Q: What does HSE06 + SOC give for n-type carriers in Na₂TeO₄ in No. 60?
A: The Seebeck coefficient at 900 K (doping 1e+18 per cm³) is -556 μV/K, the Seebeck coefficient at 900 K (doping 1e+19 per cm³) is -359 μV/K and the Seebeck coefficient at 900 K (doping 1e+20 per cm³) is -173 μV/K.

Task: estimate the r2SCAN + SOC result for n-type carriers in potassium dawsonite (KAl(CO₃)(OH)₂).
Answer: Seebeck coefficient at 900 K (doping 1e+18 per cm³) -616 μV/K, Seebeck coefficient at 900 K (doping 1e+19 per cm³) -420 μV/K, Seebeck coefficient at 900 K (doping 1e+20 per cm³) -236 μV/K and Seebeck coefficient at 900 K (doping 1e+21 per cm³) -104 μV/K

Q: What does HSE06 + SOC give for holes in ZrW2O8 in P213 (remark: The holes are so heavy that they may hop rather than move in bands, which the calculation assumes)?
A: The Seebeck coefficient at 900 K (doping 1e+18 per cm³) is 816 μV/K, the Seebeck coefficient at 900 K (doping 1e+19 per cm³) is 618 μV/K, the Seebeck coefficient at 900 K (doping 1e+20 per cm³) is 419 μV/K and the Seebeck coefficient at 900 K (doping 1e+21 per cm³) is 217 μV/K.

Q: What does r2SCAN + SOC give for hole carriers in Sr₂Sn₃O₈ in No. 12 (remark: The holes are so heavy that they may hop rather than move in bands, which the calculation assumes)?
A: The Seebeck coefficient at 900 K (doping 1e+18 per cm³) is 854 μV/K, the Seebeck coefficient at 900 K (doping 1e+19 per cm³) is 656 μV/K, the Seebeck coefficient at 900 K (doping 1e+20 per cm³) is 458 μV/K and the Seebeck coefficient at 900 K (doping 1e+21 per cm³) is 260 μV/K.

Task: estimate the HSE06 + SOC result for hole carriers in changchengite (BiIrS).
Answer: Seebeck coefficient at 900 K (doping 1e+18 per cm³) 656 μV/K, Seebeck coefficient at 900 K (doping 1e+19 per cm³) 477 μV/K, Seebeck coefficient at 900 K (doping 1e+20 per cm³) 283 μV/K and Seebeck coefficient at 900 K (doping 1e+21 per cm³) 109 μV/K

Q: What does HSE06 + SOC give for n-type carriers in elpasolite Cs₂AgSbCl₆?
A: The Seebeck coefficient at 900 K (doping 1e+18 per cm³) is -628 μV/K, the Seebeck coefficient at 900 K (doping 1e+19 per cm³) is -430 μV/K, the Seebeck coefficient at 900 K (doping 1e+20 per cm³) is -237 μV/K and the Seebeck coefficient at 900 K (doping 1e+21 per cm³) is -74 μV/K.

Task: estimate the HSE06 + SOC result for n-type carriers in alpha-CdP₂.
Answer: Seebeck coefficient at 900 K (doping 1e+18 per cm³) -682 μV/K, Seebeck coefficient at 900 K (doping 1e+19 per cm³) -484 μV/K, Seebeck coefficient at 900 K (doping 1e+20 per cm³) -289 μV/K and Seebeck coefficient at 900 K (doping 1e+21 per cm³) -114 μV/K

Q: What does r2SCAN + SOC give for electrons in SO3 in P21/c?
A: The Seebeck coefficient at 900 K (doping 1e+18 per cm³) is -611 μV/K, the Seebeck coefficient at 900 K (doping 1e+19 per cm³) is -413 μV/K, the Seebeck coefficient at 900 K (doping 1e+20 per cm³) is -222 μV/K and the Seebeck coefficient at 900 K (doping 1e+21 per cm³) is -68 μV/K.

Q: What does HSE06 + SOC give for holes in MgHgSe2 in R3m?
A: The Seebeck coefficient at 900 K (doping 1e+18 per cm³) is 632 μV/K, the Seebeck coefficient at 900 K (doping 1e+19 per cm³) is 452 μV/K, the Seebeck coefficient at 900 K (doping 1e+20 per cm³) is 264 μV/K and the Seebeck coefficient at 900 K (doping 1e+21 per cm³) is 113 μV/K.

Task: estimate the HSE06 + SOC result for n-type carriers in BiB₂O₄F in No. 145.
Answer: Seebeck coefficient at 900 K (doping 1e+18 per cm³) -777 μV/K, Seebeck coefficient at 900 K (doping 1e+19 per cm³) -578 μV/K, Seebeck coefficient at 900 K (doping 1e+20 per cm³) -380 μV/K and Seebeck coefficient at 900 K (doping 1e+21 per cm³) -182 μV/K

Q: What does r2SCAN + SOC give for electrons in Ag3SbS4 in I-42m (remark: The undoped crystal's own electrons and holes change the coefficient by 10 μV/K or more up to 10¹⁸ per cm³ at 600 K and up to 10¹⁹ at 900 K, and the second set's often at heavier doping and lower temperature too. Those values hang on the gap, and on giving electrons and holes the same relaxation time. r2SCAN usually makes a gap too narrow. HSE06 gives these bands a gap of 1.16 eV)?
A: The Seebeck coefficient at 900 K (doping 1e+18 per cm³) is -184 μV/K, the Seebeck coefficient at 900 K (doping 1e+19 per cm³) is -199 μV/K and the Seebeck coefficient at 900 K (doping 1e+20 per cm³) is -108 μV/K.

Q: What does r2SCAN + SOC give for n-type carriers in ilmenite-type MgSiO₃?
A: The Seebeck coefficient at 900 K (doping 1e+18 per cm³) is -521 μV/K, the Seebeck coefficient at 900 K (doping 1e+19 per cm³) is -324 μV/K and the Seebeck coefficient at 900 K (doping 1e+20 per cm³) is -145 μV/K.

Task: estimate the HSE06 + SOC result for hole carriers in Ag₂HgSnSeS₃ in No. 8.
Answer: Seebeck coefficient at 900 K (doping 1e+18 per cm³) 455 μV/K, Seebeck coefficient at 900 K (doping 1e+19 per cm³) 518 μV/K, Seebeck coefficient at 900 K (doping 1e+20 per cm³) 330 μV/K and Seebeck coefficient at 900 K (doping 1e+21 per cm³) 163 μV/K

Task: estimate the HSE06 result for hole carriers in DyAgTe₂ in No. 113.
Answer: Seebeck coefficient at 900 K (doping 1e+18 per cm³) 588 μV/K, Seebeck coefficient at 900 K (doping 1e+19 per cm³) 394 μV/K, Seebeck coefficient at 900 K (doping 1e+20 per cm³) 228 μV/K and Seebeck coefficient at 900 K (doping 1e+21 per cm³) 126 μV/K

Task: estimate the r2SCAN + SOC result for n-type carriers in Ti₂Pt₂GaSb in No. 122 (remark: The undoped crystal's own electrons and holes change the coefficient by 10 μV/K or more up to 10¹⁹ per cm³ at 900 K, and the second set's often at heavier doping and lower temperature too. Those values hang on the gap, and on giving electrons and holes the same relaxation time. HSE06 gives these bands a gap of 1.34 eV).
Answer: Seebeck coefficient at 900 K (doping 1e+18 per cm³) -166 μV/K, Seebeck coefficient at 900 K (doping 1e+19 per cm³) -457 μV/K, Seebeck coefficient at 900 K (doping 1e+20 per cm³) -345 μV/K and Seebeck coefficient at 900 K (doping 1e+21 per cm³) -170 μV/K

Task: estimate the r2SCAN + SOC result for hole carriers in 4H-SnS₂.
Answer: Seebeck coefficient at 900 K (doping 1e+18 per cm³) 840 μV/K, Seebeck coefficient at 900 K (doping 1e+19 per cm³) 644 μV/K, Seebeck coefficient at 900 K (doping 1e+20 per cm³) 447 μV/K and Seebeck coefficient at 900 K (doping 1e+21 per cm³) 254 μV/K

Task: estimate the HSE06 + SOC result for hole carriers in TlAsF₆ in No. 148.
Answer: Seebeck coefficient at 900 K (doping 1e+18 per cm³) 850 μV/K, Seebeck coefficient at 900 K (doping 1e+19 per cm³) 652 μV/K, Seebeck coefficient at 900 K (doping 1e+20 per cm³) 453 μV/K and Seebeck coefficient at 900 K (doping 1e+21 per cm³) 253 μV/K

Task: estimate the HSE06 + SOC result for hole carriers in Bi₂ScAlO₆ in No. 14.
Answer: Seebeck coefficient at 900 K (doping 1e+18 per cm³) 744 μV/K, Seebeck coefficient at 900 K (doping 1e+19 per cm³) 546 μV/K, Seebeck coefficient at 900 K (doping 1e+20 per cm³) 349 μV/K and Seebeck coefficient at 900 K (doping 1e+21 per cm³) 163 μV/K

Task: estimate the HSE06 + SOC result for holes in LaMg3Bi3 in R-3.
Answer: Seebeck coefficient at 900 K (doping 1e+18 per cm³) 103 μV/K, Seebeck coefficient at 900 K (doping 1e+19 per cm³) 212 μV/K and Seebeck coefficient at 900 K (doping 1e+20 per cm³) 158 μV/K

Q: What does HSE06 + SOC give for hole carriers in LiSrSbS₃ in No. 14?
A: The Seebeck coefficient at 900 K (doping 1e+18 per cm³) is 712 μV/K, the Seebeck coefficient at 900 K (doping 1e+19 per cm³) is 514 μV/K, the Seebeck coefficient at 900 K (doping 1e+20 per cm³) is 318 μV/K and the Seebeck coefficient at 900 K (doping 1e+21 per cm³) is 134 μV/K.

Task: estimate the r2SCAN + SOC result for hole carriers in AgP₂ in No. 14 (remark: The undoped crystal's own electrons and holes change the coefficient by 10 μV/K or more up to 10¹⁸ per cm³ at 900 K, and the second set's often at heavier doping and lower temperature too. Those values hang on the gap, and on giving electrons and holes the same relaxation time. r2SCAN usually makes a gap too narrow. HSE06 gives these bands a gap of 1.23 eV).
Answer: Seebeck coefficient at 900 K (doping 1e+18 per cm³) 418 μV/K, Seebeck coefficient at 900 K (doping 1e+19 per cm³) 410 μV/K, Seebeck coefficient at 900 K (doping 1e+20 per cm³) 239 μV/K and Seebeck coefficient at 900 K (doping 1e+21 per cm³) 113 μV/K

Task: estimate the HSE06 + SOC result for electrons in SnP3O9 in P312.
Answer: Seebeck coefficient at 900 K (doping 1e+18 per cm³) -647 μV/K, Seebeck coefficient at 900 K (doping 1e+19 per cm³) -449 μV/K, Seebeck coefficient at 900 K (doping 1e+20 per cm³) -252 μV/K and Seebeck coefficient at 900 K (doping 1e+21 per cm³) -56 μV/K

Q: What does HSE06 + SOC give for n-type carriers in BaPtGe in No. 198?
A: The Seebeck coefficient at 900 K (doping 1e+18 per cm³) is 17 μV/K, the Seebeck coefficient at 900 K (doping 1e+19 per cm³) is 17 μV/K, the Seebeck coefficient at 900 K (doping 1e+20 per cm³) is 16 μV/K and the Seebeck coefficient at 900 K (doping 1e+21 per cm³) is 11 μV/K.

Task: estimate the HSE06 + SOC result for hole carriers in AgGaSnTe₄ in No. 82.
Answer: Seebeck coefficient at 900 K (doping 1e+18 per cm³) 571 μV/K, Seebeck coefficient at 900 K (doping 1e+19 per cm³) 394 μV/K, Seebeck coefficient at 900 K (doping 1e+20 per cm³) 228 μV/K and Seebeck coefficient at 900 K (doping 1e+21 per cm³) 103 μV/K

Q: What does HSE06 + SOC give for holes in K2Sn(NH2)6 in R-3 (remark: The holes are so heavy that they may hop rather than move in bands, which the calculation assumes)?
A: The Seebeck coefficient at 900 K (doping 1e+18 per cm³) is 831 μV/K, the Seebeck coefficient at 900 K (doping 1e+19 per cm³) is 633 μV/K, the Seebeck coefficient at 900 K (doping 1e+20 per cm³) is 434 μV/K and the Seebeck coefficient at 900 K (doping 1e+21 per cm³) is 233 μV/K.

Q: What does HSE06 + SOC give for holes in In2WO6 in P42/mnm?
A: The Seebeck coefficient at 900 K (doping 1e+18 per cm³) is 752 μV/K, the Seebeck coefficient at 900 K (doping 1e+19 per cm³) is 554 μV/K, the Seebeck coefficient at 900 K (doping 1e+20 per cm³) is 358 μV/K and the Seebeck coefficient at 900 K (doping 1e+21 per cm³) is 182 μV/K.

Task: estimate the HSE06 + SOC result for hole carriers in double perovskite Sr₂InSbO₆.
Answer: Seebeck coefficient at 900 K (doping 1e+18 per cm³) 820 μV/K, Seebeck coefficient at 900 K (doping 1e+19 per cm³) 622 μV/K, Seebeck coefficient at 900 K (doping 1e+20 per cm³) 424 μV/K and Seebeck coefficient at 900 K (doping 1e+21 per cm³) 229 μV/K

Task: estimate the HSE06 + SOC result for n-type carriers in Ba₂H₃Br in No. 164.
Answer: Seebeck coefficient at 900 K (doping 1e+18 per cm³) -690 μV/K, Seebeck coefficient at 900 K (doping 1e+19 per cm³) -492 μV/K, Seebeck coefficient at 900 K (doping 1e+20 per cm³) -299 μV/K and Seebeck coefficient at 900 K (doping 1e+21 per cm³) -140 μV/K

Task: estimate the HSE06 + SOC result for hole carriers in Sr₂GaGeN in No. 11.
Answer: Seebeck coefficient at 900 K (doping 1e+18 per cm³) 198 μV/K, Seebeck coefficient at 900 K (doping 1e+19 per cm³) 309 μV/K, Seebeck coefficient at 900 K (doping 1e+20 per cm³) 193 μV/K and Seebeck coefficient at 900 K (doping 1e+21 per cm³) 52 μV/K

Task: estimate the r2SCAN + SOC result for hole carriers in ordered BaTe₀.₅Se₀.₅ in No. 166.
Answer: Seebeck coefficient at 900 K (doping 1e+18 per cm³) 670 μV/K, Seebeck coefficient at 900 K (doping 1e+19 per cm³) 473 μV/K, Seebeck coefficient at 900 K (doping 1e+20 per cm³) 286 μV/K and Seebeck coefficient at 900 K (doping 1e+21 per cm³) 136 μV/K

Q: What does HSE06 give for hole carriers in rock-salt TmSb?
A: The Seebeck coefficient at 900 K (doping 1e+18 per cm³) is -13 μV/K, the Seebeck coefficient at 900 K (doping 1e+19 per cm³) is -13 μV/K, the Seebeck coefficient at 900 K (doping 1e+20 per cm³) is -11 μV/K and the Seebeck coefficient at 900 K (doping 1e+21 per cm³) is 12 μV/K.

Q: What does HSE06 + SOC give for hole carriers in BiInTe in No. 62?
A: The Seebeck coefficient at 900 K (doping 1e+18 per cm³) is -107 μV/K, the Seebeck coefficient at 900 K (doping 1e+19 per cm³) is 88 μV/K, the Seebeck coefficient at 900 K (doping 1e+20 per cm³) is 218 μV/K and the Seebeck coefficient at 900 K (doping 1e+21 per cm³) is 67 μV/K.